First-principles data

## Ba2 Pb1 (Pnma)
DFT-r2SCAN results
field gradient Vzz (Pb): 3.07 ×10²¹ V/m²
field gradient's asymmetry (Pb): 0.86